Crystal  Symmetry  Method  Result
cubic TiTaNbAl  F$\bar{4}$3m  SOGGA  volume of the unit cell (Z = 4) 266.0 Å³
rhombohedral WRuC  R3m  PET-MAD-S 1.6 (machine-learned potential)  volume of the unit cell (hexagonal axes, 9 atoms) 104.3 Å³; volume per atom 11.59 Å³
epsilon-Au$_3$In  -  optB88-vdW  volume of the unit cell (8 atoms) 152.4 Å³
rhombohedral Be$_2$Zn$_3$Se$_4$Te  R3m  PBEsol  volume of the unit cell (hexagonal axes) 636.2 Å³; number of atoms in the cell 30
hexagonal-diamond germanium  P6$_3$/mmc  PET-OMat-S (machine-learned potential)  volume of the unit cell (4 atoms) 95.85 Å³
monoclinic SrNbVO$_6$  C2  r2SCAN  volume of the unit cell (36 atoms) 497.9 Å³
orthorhombic WRu$_2$VC$_4$  Pmm2  SevenNet-l3i5 (machine-learned potential)  volume of the unit cell (8 atoms) 79.32 Å³
monoclinic Si$_2$GeAl  Cm  r2SCAN  volume of the unit cell 136.7 Å³; number of atoms in the cell 8; volume per atom 17.09 Å³
monoclinic Zn$_3$TeS$_2$  Cc  r2SCAN  volume of the unit cell 534.7 Å³; number of atoms in the cell 24; volume per atom 22.28 Å³
monoclinic Co$_3$NiB$_4$  Pm  PBEsol  volume of the unit cell (8 atoms) 60.89 Å³
orthorhombic LiMoO$_2$(AsO$_4$)  Pna2$_1$  r2SCAN  volume of the unit cell 410.8 Å³; number of atoms in the cell 36
monoclinic ZrTi$_2$NiSi$_4$  Pm  LDA  volume of the unit cell 117.7 Å³; number of formula units Z 1
cubic LiPtIn$_2$  Fm$\bar{3}$m  rSCAN  volume of the unit cell (Z = 4) 281.2 Å³
trigonal Cd6SSeTe4  P-3m1  PBEsol  volume of the unit cell 300.3 Å³; number of atoms in the cell 12
yuanjiangite (AuSn)  -  HSE06  volume of the unit cell (4 atoms) 92.03 Å³
tetragonal PdN$_2$F$_{14}$  I4/m  LDA  volume of the unit cell 362.0 Å³; number of atoms in the cell 34; volume per atom 10.65 Å³
triclinic Si$_5$C$_4$Sn  P1  GFN1-xTB (tight binding)  volume of the unit cell (10 atoms) 134.7 Å³
tetragonal LaPd$_5$Ag$_2$  I4/mmm  r2SCAN  volume of the unit cell (16 atoms) 277.1 Å³
trigonal Al$_4$P$_3$As  P3m1  SevenNet-l3i5+D3(BJ) (machine-learned potential)  volume of the unit cell 166.4 Å³; number of atoms in the cell 8; volume per atom 20.80 Å³
orthorhombic Nb (columbium)  Fddd  HISS  volume of the unit cell 145.7 Å³; number of atoms in the cell 8
rhombohedral Na$_2$SrGeS$_4$  R3c  r2SCAN-L  volume of the unit cell (hexagonal axes, Z = 18) 3329 Å³
hexagonal LiBaAs  P$\bar{6}$m2  r2SCAN  volume of the unit cell (3 atoms) 81.57 Å³; volume per atom 27.19 Å³
tetragonal LiNaCl$_2$  I$\bar{4}$2d  r2SCAN  volume of the unit cell 389.1 Å³; number of formula units Z 4
trigonal Ti$_4$S$_4$TeSe$_3$  P3m1  PBE+D3(BJ)  volume of the unit cell 240.5 Å³; number of formula units Z 1